Computed values

At the r²SCAN level, ScNi4As2 [#136] shows a r2SCAN resistivity of a square wire of width 8 nm at 300 K, including any spin-orbit correction of 29.2 uOhm cm, a Drude transport lifetime τtr at T = 300 K of 15.85 fs, a phonon-limited resistivity at 77 K from the Ziman formula (r2SCAN, including any spin-orbit correction) of 5.29 uOhm cm, a Drude plasma frequency calculated with r2SCAN of 2.94 eV, a temperature coefficient of the phonon-limited resistivity at 300 K (r2SCAN, with any spin-orbit correction) of 0.365 % per K and a resistivity anisotropy ρ_max/ρ_min (r2SCAN, with any spin-orbit correction) of 2.51.
According to r²SCAN, Y2AsBr2 [#166] (spin-orbit: if heavy) has a r2SCAN resistivity of a square wire of width 8 nm at 300 K, including any spin-orbit correction of 38.3 uOhm cm.
According to r²SCAN, TiNb2AlB8 [#191] has a r2SCAN resistivity of a square wire of width 8 nm at 300 K, including any spin-orbit correction of 25.9 uOhm cm, a Drude relaxation time at 300 K (r2SCAN, with any spin-orbit correction) of 15.2 fs, a phonon-limited resistivity at 77 K from the Ziman formula (r2SCAN, including any spin-orbit correction) of 0.70 uOhm cm, a plasma frequency ωp (r²SCAN, with any spin-orbit correction) of 5.18 eV, a temperature coefficient of the phonon-limited resistivity at 300 K (r2SCAN, with any spin-orbit correction) of 0.480 % per K and a resistivity anisotropy ρ_max/ρ_min (r2SCAN, with any spin-orbit correction) of 1.22.